{"compound": "CdGaSbTe", "space_group": "R3m", "system": "(11-20) surface, 6.6 Å film", "method": "DFT (PBEsol)", "surface ionisation energy [eV]": 4.95}